Simulation summary

r2SCAN+rVV10 gives R-3m YOF (01-12) grown on C222_1 Y3TaO7 (110), fit 2 a work per unit area to separate the interface into two free surfaces of 2.08 J/m^2, a shortest nearest-neighbour distance across the interface of 2.21 Å and an interface dipole barrier of 0.389 eV. r2SCAN+rVV10 gives Fm-3m La (100) grown on Pa-3 PtAs2 (100) (remark: this method failed a lab check: work of separation) a work per unit area to separate the interface into two free surfaces of 2.73 J/m^2. r2SCAN+rVV10 predicts that Fm-3m SrO (100) grown on Pbcn BiVO4 (010) has a work per unit area to separate the interface into two free surfaces of 0.657 J/m^2, a shortest nearest-neighbour distance across the interface of 2.62 Å and an interface dipole barrier of -0.953 eV. r2SCAN+rVV10 gives the Au (111)–calcite-type MgCO3 (10−14) interface (remark: this method failed a lab check: a work of adhesion's change between two substrates) a reversible work per unit area to separate the interface into two free surfaces of 0.45 J/m^2, a work of adhesion (capped at twice the metal surface energy) of 0.45 J/m^2 and a contact angle of 129 deg. r2SCAN+rVV10 gives P-4m2 InGaAs2(100) [zincblende (110)] on F-43m InP(110) a work per unit area to separate the interface into two free surfaces of 1.64 J/m^2, a shortest nearest-neighbour distance across the interface of 2.37 Å and an interface dipole barrier of 0.0937 eV. r2SCAN+rVV10 predicts that P6_3/mmc AuSn (10-10) grown on P4/nmm CaHI (001) (remark: this method failed a lab check: work of separation) has a work per unit area to separate the interface into two free surfaces of 0.222 J/m^2. r2SCAN+rVV10 gives Fm-3m VH2 (110) grown on I4_1/amd HfSiO4 (100) (remark: this method failed a lab check: work of separation) a work per unit area to separate the interface into two free surfaces of 1.00 J/m^2. r2SCAN+rVV10 predicts that Fm-3m VN (100) grown on P6_3/mmc CuScO2 (10-10) (remark: this method failed a lab check: work of separation) has a work per unit area to separate the interface into two free surfaces of 0.91 J/m^2. r2SCAN+rVV10 predicts that Fm-3m MgO (100) grown on Fm-3m KF (100) has a work per unit area to separate the interface into two free surfaces of 0.329 J/m^2, a shortest nearest-neighbour distance across the interface of 2.15 Å and an interface dipole barrier of 1.47 eV. r2SCAN+rVV10 predicts that P-4m2 Si3Ge (112) [diamond structure (110)] grown on F-43m GaP (110) has a reversible work per unit area to separate the interface into two free surfaces of 2.70 J/m^2, a smallest atom-to-atom distance between the two slabs of 2.28 Å and an interface dipole potential step of 0.16 eV. r2SCAN+rVV10 gives I4mm BaSrTi2O6 (100) [perovskite (110)] grown on F-43m DyNiSb (110) a work per unit area to separate the interface into two free surfaces of 1.66 J/m^2, a shortest nearest-neighbour distance across the interface of 2.00 Å and an interface dipole barrier of 0.18 eV. r2SCAN+rVV10 predicts that P-3m1 Ag2F (01-11) grown on R-3m As (0001) has a work per unit area to separate the interface into two free surfaces of 0.94 J/m^2, a shortest nearest-neighbour distance across the interface of 2.60 Å and a ΔΦ (film relative to the substrate) of 0.28 eV. r2SCAN+rVV10 gives P6_3mc InN (10-10) grown on Fd-3m C (100), fit 3 a reversible work per unit area to separate the interface into two free surfaces of 2.14 J/m^2, a smallest atom-to-atom distance between the two slabs of 1.29 Å and an interface dipole potential step of -0.68 eV. r2SCAN+rVV10 predicts that I4/mmm Pt2Si (112) grown on R-3m B (11-20) (remark: this method failed a lab check: work of separation) has a work per unit area to separate the interface into two free surfaces of 2.49 J/m^2. r2SCAN+rVV10 predicts that P-3m1 PtSe2 (0001) grown on R-3m Sb2Te3 (0001) (remark: this method failed a lab check: work of separation) has a work per unit area to separate the interface into two free surfaces of 0.27 J/m^2. r2SCAN+rVV10 gives P4_2/mnm RuO2 (100) grown on Immm V3B4 (001), fit 2 a work per unit area to separate the interface into two free surfaces of 4.98 J/m^2, a shortest nearest-neighbour distance across the interface of 1.74 Å and a ΔΦ (film relative to the substrate) of 1.73 eV.